First-principles data

PBEsol+DMFT predicts that RhSn2 in I4/mcm (-1% biaxial strain in the (001) plane) has an electronic specific-heat coefficient γ of 2.952 mJ/(mol K²).